| Crystal | Space group | Theory | EFG tensor eigenvalue V$_{zz}$ for F [×10²¹ V/m²] | F quadrupolar asymmetry parameter η$_{Q}$ |
|---|---|---|---|---|
| CrRb$_{2}$Cl$_{2}$F$_{4}$ | I4/mmm | r2SCAN+U | 8.46 | 0.72 |